Calculated properties

SevenNet-l3i5 (machine-learned potential) run on chalcopyrite ZnGeP2 (I-42d) finished: volume of the unit cell = 328.4 Å³, number of atoms in the cell = 16
BEEF-vdW run on NaCaLuH6 (P-6) finished: volume of the unit cell = 99.99 Å³, number of formula units Z = 1
PBEsol run on FeAlH6 (R-3) finished: volume of the unit cell (hexagonal axes, Z = 3) = 157.3 Å³
PBEsol run on Mg3Cd2ZnSe6 (P-4m2) finished: volume of the unit cell = 313.0 Å³, number of formula units Z = 1
PBEsol run on cubic Rb2Se finished: volume of the unit cell = 503.6 Å³, number of formula units Z = 4, volume per atom = 41.96 Å³
HSE06 run on La2YLuO4Te2 (Amm2) finished: volume of the unit cell (20 atoms) = 408.9 Å³
r2SCAN+D4 run on Bi2Mo2O9 (P21/c) finished: volume of the unit cell (104 atoms) = 1537 Å³, volume per atom = 14.78 Å³
PET-OMat-S (machine-learned potential) run on Rh5Cu2 (Immm) finished: volume of the unit cell (Z = 2) = 189.2 Å³